{"formula": "P21/c Ba2TiO4(10-1) on R-3m RbErO2(10-14)", "xc": "r²SCAN+rVV10", "work of interfacial separation [J/m2]": 0.90, "shortest nearest-neighbour distance across the interface [angstrom]": 2.29, "interfacial dipole shift [eV]": 0.08}
{"formula": "AuCuRb2Se2", "sg": "C2/m, monoclinic", "xc": "PBEsol", "calculated smallest direct gap [eV]": 1.356}
{"formula": "Mn2NiO8", "sg": "P-3, trigonal", "xc": "r²SCAN+U+rVV10", "effective valence band density of states (300 K) [per cm³]": 2.3e+20, "energy offset ΔE to the next same-spin valence band [eV]": 0.15, "absolute VBM↑–VBM↓ separation [eV]": 0.38}
{"formula": "HgMg3Se4", "sg": "P-43m, cubic", "case": "Mg vacancy defect, in the growth that favours it most", "xc": "r²SCAN+rVV10 with HSE06 band edges", "defect formation energy at the valence band maximum (q = -2) [eV]": 4.56}